| Formula | Space group | System | Theory | Result |
|---|---|---|---|---|
| Nb2Mn3Al | #194 | - | r2SCAN+rVV10 | enthalpy of formation -0.20 eV per atom |
| TlHg2TcF6 | #11 | - | r2SCAN+rVV10 | number of 6s electrons per thallium atom in filled states 1.9; DOS-weighted average of E − E_VBM over occupied Tl 6s states -3.48 eV; number of 6p electrons per thallium atom in filled states 0.6; DOS-weighted average of E − E_VBM over occupied Tl 6p states -4.17 eV; number of 5d electrons per mercury atom in filled states 10; DOS-weighted average of E − E_VBM over occupied Hg 5d states -6.12 eV |
| CsK2Ca2Cl7 | #139 | - | HSE06 | computed Eg 6.36 eV |
| bismuth(III) oxide (Bi2O3) | #60 | (010) surface, 5.2 Å thick film | r2SCAN+D4 | surface ionization energy 5.26 eV |